DFT results

| compound | symmetry | method | result |
|---|---|---|---|
| MgCoIrSn | F-43m | DFT-r2SCAN | formation energy relative to the convex hull 82 meV/atom; cohesion energy 4.43 eV atom⁻¹; N(EF) 0.25 per eV per atom; γ_bare 2.32 mJ/(mol K²); D_calc 10.71 g/cm^3; DFT+SOC formation energy -0.208 eV atom⁻¹ |
| ZnIn2Se2S2 | No. 1 | r²SCAN+rVV10 | heat capacity at constant volume (50 K) 58.1 J/(mol K); heat capacity at constant volume (100 K) 108.5 J/(mol K); heat capacity at constant volume (200 K) 150.5 J/(mol K); heat capacity at constant volume (298 K) 162.4 J/(mol K); heat capacity at constant volume (600 K) 171.5 J/(mol K); heat capacity at constant volume (1000 K) 173.6 J/(mol K) |
| NaGaO2 | No. 166 | DFT-r2SCAN | entropy of lattice vibrations at 50 K 2.0 J/(mol K); entropy of lattice vibrations at 100 K 12.8 J/(mol K); entropy of lattice vibrations at 200 K 44.0 J/(mol K); entropy of lattice vibrations at 298 K 72.4 J/(mol K); entropy of lattice vibrations at 600 K 133.2 J/(mol K); entropy of lattice vibrations at 1000 K 182.4 J/(mol K) |
| Cr4C5 | No. 87 | PBEsol+DMFT | electronic specific-heat coefficient γ 21.690 mJ/(mol K²) |
| Zr2RuZn | No. 123 | PBEsol+DMFT | electronic specific-heat coefficient γ 4.444 mJ/(mol K²) |
| C2H12ClNNa2O8P2 | No. 11 | r²SCAN+rVV10 | heat capacity at constant volume (50 K) 59 J/(mol K); heat capacity at constant volume (100 K) 151 J/(mol K); heat capacity at constant volume (200 K) 269 J/(mol K); heat capacity at constant volume (298 K) 342 J/(mol K); heat capacity at constant volume (600 K) 479 J/(mol K); heat capacity at constant volume (1000 K) 566 J/(mol K) |
| RuV2O7 | C2/m | PET-OMat, harmonic, on a structure that the potential relaxed and DFT didn't | ω_upper/ω_lower of the lowest phonon gap (MLIP, 1 if none) 1.08; zero-point vibrational energy (ZPVE) from a machine-learning interatomic potential 77.1 meV/atom; vibrational contribution to the entropy at T = 298 K (ML potential) 170 J/(mol K) |
| UPu2S5 | No. 62 | DFT-r2SCAN | formation energy relative to the convex hull 0.0 meV/atom; cohesion energy 5.39 eV atom⁻¹; N(EF) 0.34 per eV per atom; γ_bare 6.40 mJ/(mol K²); D_calc 8.34 g/cm^3; DFT+SOC formation energy -2.033 eV atom⁻¹ |
| La2Au4SnBi | P-3m1 | DFT-r2SCAN | formation energy relative to the convex hull 14 meV/atom; cohesion energy 4.17 eV atom⁻¹; N(EF) 0.38 per eV per atom; γ_bare 7.20 mJ/(mol K²); D_calc 11.67 g/cm^3; DFT+SOC formation energy -0.780 eV atom⁻¹ |
| TiFeIrIn | F-43m | PBEsol+DMFT | electronic specific-heat coefficient γ 2.764 mJ/(mol K²) |
| RuSi | No. 59 | PBEsol+DMFT | electronic specific-heat coefficient γ 2.560 mJ/(mol K²) |
| CrTa2Te2Se4 | No. 7 | r²SCAN+rVV10 | formation energy relative to the convex hull 62 meV/atom; cohesion energy 4.72 eV atom⁻¹; N(EF) 0.39 per eV per atom; γ_bare 8.37 mJ/(mol K²); D_calc 7.71 g/cm^3; DFT+SOC formation energy -0.694 eV atom⁻¹ |